With r2SCAN meta-GGA, we obtain for hexagonal Zr4C2BiAs (space group P-6m2, #187) a carbon electric field gradient (Vzz) of 0.16 ×10²¹ V/m², a η of the EFG at C of 0.00, a bismuth electric field gradient (Vzz) of -61.1 ×10²¹ V/m², a η of the EFG at Bi of 0.00, a Bi quadrupolar coupling constant CQ (absolute value) of 623 MHz and a highest nuclear quadrupole resonance frequency of bismuth of 104 MHz.
With r2SCAN meta-GGA, we obtain for tetragonal BaZnGa3 (space group I-4m2, #119) a barium electric field gradient (Vzz) of 4.29 ×10²¹ V/m², a η of the EFG at Ba of 0.00, a Ba quadrupolar coupling constant CQ (absolute value) of 24.5 MHz, a highest nuclear quadrupole resonance frequency of barium of 12.2 MHz, a zinc electric field gradient (Vzz) of -3.97 ×10²¹ V/m² and a η of the EFG at Zn of 0.00.
With r2SCAN+rVV10, we obtain for orthorhombic ScSeI (space group Pmmn, #59) an iodine electric field gradient (Vzz) of -16.7 ×10²¹ V/m², a η of the EFG at I of 0.14, an I quadrupolar coupling constant CQ (absolute value) of 278 MHz and a highest nuclear quadrupole resonance frequency of iodine of 83.0 MHz.
Calculations on monoclinic Nb2Pd5Pt5 (space group C2/m, #12) with r2SCAN meta-GGA yield a niobium electric field gradient (Vzz) of 3.07 ×10²¹ V/m², a η of the EFG at Nb of 0.07, a Nb quadrupolar coupling constant CQ (absolute value) of 23.7 MHz and a highest nuclear quadrupole resonance frequency of niobium of 3.95 MHz.
With r2SCAN+rVV10, we obtain for triclinic P2N7H12Br (space group P-1, #2) a bromine electric field gradient (Vzz) of -2.40 ×10²¹ V/m², a η of the EFG at Br of 0.93, a Br quadrupolar coupling constant CQ (absolute value) of 17.9 MHz and a highest nuclear quadrupole resonance frequency of bromine of 10.2 MHz.
With r2SCAN meta-GGA, we obtain for Hf2ZrZnN (space group Cmcm) a hafnium electric field gradient (Vzz) of 11.3 ×10²¹ V/m², a η of the EFG at Hf of 0.05, a Hf quadrupolar coupling constant CQ (absolute value) of 924 MHz, a highest nuclear quadrupole resonance frequency of hafnium of 198 MHz, a zirconium electric field gradient (Vzz) of 10.4 ×10²¹ V/m² and a η of the EFG at Zr of 0.05.
With r2SCAN meta-GGA, we obtain for monoclinic Ba2Cu2NpS5 (space group C2/m, #12) a barium electric field gradient (Vzz) of -5.75 ×10²¹ V/m², a η of the EFG at Ba of 0.83, a Ba quadrupolar coupling constant CQ (absolute value) of 32.8 MHz, a highest nuclear quadrupole resonance frequency of barium of 18.2 MHz, a copper electric field gradient (Vzz) of 1.89 ×10²¹ V/m² and a η of the EFG at Cu of 0.07.
Calculations on monoclinic Zn2As2O7 (space group C2/m, #12) with r2SCAN meta-GGA yield a zinc electric field gradient (Vzz) of 5.50 ×10²¹ V/m², a η of the EFG at Zn of 0.20, a Zn quadrupolar coupling constant CQ (absolute value) of 16.2 MHz, a highest nuclear quadrupole resonance frequency of zinc of 4.83 MHz, an arsenic electric field gradient (Vzz) of 15.7 ×10²¹ V/m² and a η of the EFG at As of 0.05.
With r2SCAN meta-GGA, we obtain for rhombohedral Sc2Hf2Zr (space group R-3m, #166) a scandium electric field gradient (Vzz) of -2.78 ×10²¹ V/m², a η of the EFG at Sc of 0.00, a Sc quadrupolar coupling constant CQ (absolute value) of 14.8 MHz, a highest nuclear quadrupole resonance frequency of scandium of 3.17 MHz, a hafnium electric field gradient (Vzz) of 7.29 ×10²¹ V/m² and a η of the EFG at Hf of 0.00.
Calculations on monoclinic NiP2Se6 (space group C2, #5) with r2SCAN+rVV10 yield a nickel electric field gradient (Vzz) of 2.91 ×10²¹ V/m², a η of the EFG at Ni of 0.17, a Ni quadrupolar coupling constant CQ (absolute value) of 11.4 MHz, a highest nuclear quadrupole resonance frequency of nickel of 5.73 MHz, a phosphorus electric field gradient (Vzz) of -0.69 ×10²¹ V/m² and a η of the EFG at P of 0.33.
With r2SCAN+rVV10, we obtain for monoclinic Cs2Pb2Te2Se (space group C2/m, #12) a tellurium electric field gradient (Vzz) of -18.2 ×10²¹ V/m², a η of the EFG at Te of 0.47, a selenium electric field gradient (Vzz) of 26.9 ×10²¹ V/m² and a η of the EFG at Se of 0.16.
Calculations on Hf3Ti2In (space group Cmmm) with r2SCAN meta-GGA yield a titanium electric field gradient (Vzz) of 0.54 ×10²¹ V/m², a η of the EFG at Ti of 0.70, a Ti quadrupolar coupling constant CQ (absolute value) of 3.23 MHz, a highest nuclear quadrupole resonance frequency of titanium of 0.656 MHz, an indium electric field gradient (Vzz) of 2.63 ×10²¹ V/m² and a η of the EFG at In of 0.48.
With r2SCAN meta-GGA, we obtain for SrCa2Rh (space group Cmcm) a strontium electric field gradient (Vzz) of 4.00 ×10²¹ V/m², a η of the EFG at Sr of 0.11, a Sr quadrupolar coupling constant CQ (absolute value) of 29.5 MHz, a highest nuclear quadrupole resonance frequency of strontium of 4.91 MHz, a calcium electric field gradient (Vzz) of 1.75 ×10²¹ V/m² and a η of the EFG at Ca of 0.24.
Calculations on hexagonal LuNi2Be3 (space group P6/mmm, #191) with r2SCAN meta-GGA yield a lutetium electric field gradient (Vzz) of 35.0 ×10²¹ V/m², a η of the EFG at Lu of 0.00, a Lu quadrupolar coupling constant CQ (absolute value) of 2957 MHz, a highest nuclear quadrupole resonance frequency of lutetium of 634 MHz, a nickel electric field gradient (Vzz) of 4.55 ×10²¹ V/m² and a η of the EFG at Ni of 0.00.
Calculations on monoclinic K2Pu2VS6 (space group C2/m, #12) with r2SCAN+rVV10 yield a potassium electric field gradient (Vzz) of -2.00 ×10²¹ V/m², a η of the EFG at K of 0.13, a K quadrupolar coupling constant CQ (absolute value) of 2.92 MHz, a highest nuclear quadrupole resonance frequency of potassium of 1.47 MHz, a vanadium electric field gradient (Vzz) of 1.93 ×10²¹ V/m² and a η of the EFG at V of 0.68.
Calculations on tetragonal V2CoNi (space group P4/mmm, #123) with r2SCAN meta-GGA yield a vanadium electric field gradient (Vzz) of 1.06 ×10²¹ V/m², a η of the EFG at V of 0.07, a V quadrupolar coupling constant CQ (absolute value) of 1.33 MHz, a highest nuclear quadrupole resonance frequency of vanadium of 0.284 MHz, a cobalt electric field gradient (Vzz) of 0.22 ×10²¹ V/m² and a η of the EFG at Co of 0.00.